DFT results

When triclinic C₁₀H₁₆N₂O₉S₃ (P1̄) is calculated with r2SCAN+rVV10, the shortest C–H bond length is 1.08 angstrom, the shortest C–O bond length is 1.21 angstrom, the shortest C–N bond length is 1.36 angstrom, the shortest O–S bond length is 1.44 angstrom and the nearest-neighbour spacing d(C–C) is 1.52 angstrom.

We ran HSE06 on monoclinic BaLa₃Cr₃TiO₁₂ (P2/c) and found that its calculated band-gap energy is 3.5 eV.

We ran r2SCAN on rhombohedral Ag₅IO₆ (R3̄c) and found that its conduction-band effective mass is 0.53 m_0.

We ran r2SCAN + spin-orbit coupling on p-type transport in hexagonal InGaO₃ (P6₃/mmc) and found that its Seebeck coefficient (1e+18 cm⁻³ doping, 300 K) is 752 uV/K, its Seebeck coefficient (1e+19 cm⁻³ doping, 300 K) is 553 uV/K, its Seebeck coefficient (1e+20 cm⁻³ doping, 300 K) is 357 uV/K and its Seebeck coefficient (1e+21 cm⁻³ doping, 300 K) is 174 uV/K.

When stannite Cu₂ZnSiSe₄ is calculated with r2SCAN, the Raman shift Δν̃ of the most intense peak is 211 1/cm, the percent area of the most intense Raman band is 62, the scattering efficiency of the most intense Raman band is 9600 ×10⁻⁹ per cm per sr, the differential Raman cross section per unit volume summed over all lines is 16000 ×10⁻⁹ per cm per sr and the isotropic average of the electronic dielectric tensor is 8.41.

We ran r2SCAN on orthorhombic LaZn₂Sb₂ (Cmcm) and found that its ε1 at 633 nm is 6.2 and its imaginary relative permittivity (2nk) at 633 nm is 27.

We ran r2SCAN on tetragonal LaPt₂In₇ (I4/mmm) and found that its partial DOS of La 5d states at EF per eV and La atom is 0.52, its partial DOS of La 4f states at EF per eV and La atom is 0.10, its partial DOS of Pt 5d states at EF per eV and Pt atom is 0.15, its partial DOS of In 5s states at EF per eV and In atom is 0.045 and its partial DOS of In 5p states at EF per eV and In atom is 0.24.

When the (1 1 0) surface plane of fergusonite TbNbO₄ (top layer TbO, then O, from the bulk band edges) is calculated with r2SCAN (remark: 4f levels left out), the surface electron affinity is 1.5 eV.

When electrons in MgHg2Se3 (Imm2) is calculated with HSE06 + spin-orbit coupling, the (S²σ/τ)_max at T = 300 K is 1.2 ×10¹⁰ W/(m K² s), the (S²σ/τ)_max at T = 600 K is 3.2 ×10¹⁰ W/(m K² s) and the (S²σ/τ)_max at T = 900 K is 5.8 ×10¹⁰ W/(m K² s).

When tetragonal Y₂WO₆ (P4₂/mnm) (T/K = 600) is calculated with r2SCAN, the phonon frequency at 50% of cumulative κ_lat (grain size 100 nm) is 74 1/cm and the phonon frequency at 90% of cumulative κ_lat (grain size 100 nm) is 234 1/cm.

When trigonal GaAsSiS (P3m1) is calculated with HSE06+D3(BJ), the calculated band-gap energy is 1.4 eV.

We ran r2SCAN on tetragonal SrCu₉Ga₄ (I4/mcm) and found that its density of states at the Fermi level is 0.42 per eV per atom.

When monoclinic MnPdSb₄ (P2/m) is calculated with r2SCAN, the stiffness matrix element C46 is 1.2 GPa.

We ran r2SCAN + spin-orbit coupling on orthorhombic NaSr₃Br₇ (Cmcm) and found that its magnitude of the valence-band spin splitting is 0.00 meV, its spin-splitting coefficient αVB is 0.00 eV Å, its conduction-band spin splitting is 0.00 meV and its CB spin-splitting coefficient α is 0.00 eV Å.

When MgAg(110)/FeCo(110) is calculated with r2SCAN+rVV10, the work of interfacial separation is 2.88 J m-2, the minimum interfacial distance is 2.68 angstrom and the work function difference (film minus the substrate) is -0.843 eV.

We ran r2SCAN on hexagonal Sc₃Ir₂PdAl₃ (P6̄2m) and found that its ε2^inter(0.5 eV) is 77, its ε2^inter(0.75 eV) is 61, its ε2^inter(1 eV) is 41, its ε2^inter(1.25 eV) is 25, its ε2^inter(1.5 eV) is 23 and its ε2^inter(2 eV) is 19.

We ran HSE06 + spin-orbit coupling on p-type transport in orthorhombic AgB₃O₅ (Pna2₁) (remark: The holes are so heavy that they may hop rather than move in bands, which the calculation assumes) and found that its Seebeck coefficient (1e+18 cm⁻³ doping, 600 K) is 824 uV/K, its Seebeck coefficient (1e+19 cm⁻³ doping, 600 K) is 625 uV/K, its Seebeck coefficient (1e+20 cm⁻³ doping, 600 K) is 427 uV/K and its Seebeck coefficient (1e+21 cm⁻³ doping, 600 K) is 228 uV/K.

We ran r2SCAN+rVV10 on Mg3Sb2 (P-3m1) and found that its E_hull is 7 meV per atom, its atomization energy per atom is 2.69 eV atom⁻¹, its density is 4.05 g/cc and its DFT+SOC formation energy is -0.485 eV atom⁻¹. Measurements on Mg3Sb2 (P-3m1) find a density of 4.088 g/cm³ (α) and a formation enthalpy of -71.74 kcal/mol (α, 298 K).

When ScAs(100)/ScSb(100) is calculated with r2SCAN+rVV10, the work of interfacial separation is 0.63 J m-2, the minimum interfacial distance is 2.75 angstrom and the work function difference (film minus the substrate) is 0.02 eV.

We ran r2SCAN on hexagonal MnRuGe (P6̄2m) and found that its R at λ = 450 nm is 56 %, its R at λ = 550 nm is 51 %, its R at λ = 633 nm is 50 % and its R at λ = 650 nm is 51 %.

When RbBaMnO4 (Pnma) is calculated with r2SCAN+U, the magnetic ordering (Curie) temperature is 3.2 K, the mean-field ordering temperature is 4.2 K, the θCW is 4.2 K, the energy width of the spin-wave spectrum is 2.3 meV, the spin stiffness D is 5.1 meV Å² and the exchange stiffness constant Aex is 0.03 pJ/m.

When rhombohedral LiGdSeS (R3m) is calculated with r2SCAN, the calculated band-gap energy is 2.2 eV.

When Ba2Ir3PdSn4 (P-4m2) is calculated with r2SCAN, the shortest Ir–Sn bond length is 2.68 angstrom, the shortest Pd–Sn bond length is 2.69 angstrom and the shortest Ba–Ir bond length is 3.51 angstrom.

When trigonal RbCaNdCl₆ (P3̄1c) is calculated with r2SCAN+rVV10 shifted to the HSE06 gap, the ordinary index no at 589 nm (E ⊥ c) is 1.66 and the nc(589 nm) is 1.64.